HfTa2NbC4 [Pmm2] | LDA | cell volume 88.15 Å³ | number of formula units Z 1
Zr-Al compound ZrAl [P4/mmm, no. 123] | r²SCAN | cell volume 38.43 Å³ | number of formula units Z 1 | volume per atom 19.21 Å³
magnesium palladium manganese oxide (MgPdMnO4) [Imma, no. 74] | PBE+U | cell volume 325.6 Å³ | number of formula units Z 4
PtNiGeSi [P21/m] | r²SCAN | cell volume 114.1 Å³ | number of atoms in the cell 8
CoCu3 [P63/mmc] | PET-OMat-S (machine-learned potential) | cell volume 92.97 Å³ | number of atoms in the cell 8
tin lead telluride (Sn2PbTe3) [C2/m, no. 12] | LDA | cell volume (12 atoms) 373.5 Å³
Ni-Ru-Al compound NiRu2Al3 [P-3m1, no. 164] | LDA | cell volume 74.38 Å³ | number of atoms in the cell 6 | volume per atom 12.40 Å³
yttrium copper germanide (YCu3Ge2) [P-3m1, no. 164] | r²SCAN | cell volume (Z = 1) 95.58 Å³
bismuth tantalum sulfide (BiTaS4) [Cmmm, no. 65] | GGA-PBE | cell volume 299.5 Å³ | number of formula units Z 2
Ga8N4As3Sb [P3m1] | PET-OMAD-S (machine-learned potential) | cell volume (16 atoms) 274.2 Å³
WMoTe4 [P-6m2] | LDA | cell volume 145.0 Å³ | number of formula units Z 1 | volume per atom 24.17 Å³
Nb5Si2As [I4/mcm, no. 140] | r²SCAN | cell volume (32 atoms) 519.0 Å³